Computed values

crystal, symmetry, functional, result
2H-TaSe2, P63/mmc, r2SCAN+rVV10, energy separation to the next valence band of the same spin 0.00 eV
Zr₄Fe, I4/m, r²SCAN, largest magnetic moment from the spin density integrated over an atomic sphere 1.65 μB
BeCdGe₂P₄, I-4, MS0, volume 19.8 Å3/atom
CoPd₃, I4/mmm, PET-OMat-S (machine-learned potential), frequency of the lowest Γ-point optical mode (negative values denote imaginary frequencies) 132.6 1/cm